Calculated properties

When Pd3Sr2Si2 [C2/m] is calculated with r2SCAN, the shear modulus G is 28.9 GPa, the elastic modulus (E) is 76.1 GPa, the transverse contraction ratio is 0.32, the crystallographic density Dx is 6.16 g cm⁻³, the inverse volume compressibility is 69.4 GPa and the universal anisotropy is 0.99.
We ran r2SCAN on Ni2Fe4GeSi [P-4m2] and found that its density of states at the Fermi energy is 0.43 per eV per atom.
When V2CrO5 [Cc] is calculated with r2SCAN+U, the elastic tensor component C46 is -9.3 GPa.
When CaSbF5 [C2/c] is calculated with r2SCAN, the average Bader volume of Ca is 12.2 Å^3, the average Bader volume of Sb is 16.3 Å^3 and the average Bader volume of F is 18.0 Å^3.
When Cr2RbCs2Cl7 [I4/mmm] is calculated with r2SCAN+U+rVV10, the average Bader volume of Cs is 36.6 Å^3, the average Bader volume of Rb is 26.3 Å^3, the average Bader volume of Cr is 11.1 Å^3 and the average Bader volume of Cl is 29.3 Å^3.
We ran r2SCAN on Cd4OS3 [Pmn21] (at 300 kelvin) and found that its cubic anharmonicity of the forces at classical thermal amplitudes as a percentage of the harmonic term is 25, its percentage contribution of four-phonon processes to the scattering of heat-carrying phonons is 21 and its percentage contribution of tunneling to thermal conductivity is 2.
When Hf2TeSeS8 [P-1] is calculated with HSE06+D3(BJ) (remark: doubtful: the cell and its end members may not have kept one structure), the energy relative to the composition-weighted average of HfTeS4 and HfSeS4 in their C2/m forms is 4.895 meV atom⁻¹.
When Ga2WTi8 [C2/m] is calculated with r2SCAN, the calculated band-gap energy (incl. SOC) is 0.00 eV.
When Ga3Ni3Ge2 [R3m] is calculated with r2SCAN, the total magnetic moment per atom is 0.00 μB/atom.
We ran r2SCAN on PbPd2Ho2 [P4/mbm] and found that its temperature coefficient of resistivity at 300 K is 0.34 % per K, its electrical resistivity at 77 K is 5.9 uOhm cm, its resistivity of a 8 nm nanowire along the most favorable of the three axes at 300 K is 24 uOhm cm, its current-weighted average electron MFP ⟨ℓ⟩ at 300 K is 6.4 nm, its Drude momentum relaxation time at 300 K is 9.3 fs and its electronic heat conductivity λe at 300 K by the Wiedemann–Franz–Lorenz law is 27 W/m-K.
We ran r2SCAN+U+rVV10 shifted to the HSE06 gap on TiHgI3 [P-6c2] and found that its zero-frequency electronic refractive index is 2.41, its electronic dielectric constant is 5.82, its 589 nm refractive index is 2.60, its long-wavelength refractive-index anisotropy is 0.201, its birefringence Δn at 589 nm is 0.161 and its optical absorption edge at 1 μm⁻¹ (direct transitions only) is 1.21 eV.
When Pt2AcSr [Amm2] is calculated with r2SCAN, the average net Bader charge per Sr atom is 1.35 e, the average net Bader charge per Ac atom is 1.66 e and the average net Bader charge per Pt atom is -1.50 e.
When C12H12CuN2O8 [P-1] is calculated with HSE06, the calculated electronic band gap is 4.05 eV.
When TaSbS4 [P2/m] is calculated with r2SCAN+rVV10 (remark: metallic, and in good metals electrons carry most of the heat), the B/G is 1.59, the speed of longitudinal sound waves is 3.50 km/s, the vt is 2.04 km/s, the average sound speed v_avg is 2.27 km/s, the Debye temperature (ΘD) is 237 K and the lower limit of lattice thermal conductivity is 0.52 W/m-K.
When a-NiSi (atomic ratio Ni:Si = 61:39) is calculated with r2SCAN (remark: a learned potential made the glass; this method failed its lab check), the thermal conductivity κ at 600 K is 8.88 W/m-K.
When F replacing O (F_O) in thorium oxide selenide [P4/nmm] is calculated with HSE06, the donor level (+/0) above Ev is 1.60 eV and the donor level (+/0) below Ec is 0.01 eV.